Computed values

At the r²SCAN+rVV10 with HSE06 band edges level, Sn_Se in 2H-WSe2 in P6_3/mmc shows a (+1/0) charge transition level above the VBM of 0.10 eV, a donor ionization energy (+1/0) of 1.40 eV, an acceptor ionization energy (0/-1) of 0.63 eV, a (0/-1) charge transition level below the CBM of 0.87 eV, a (-1/-2) charge transition level above the VBM of 1.07 eV and a (-1/-2) charge transition level below the CBM of 0.43 eV.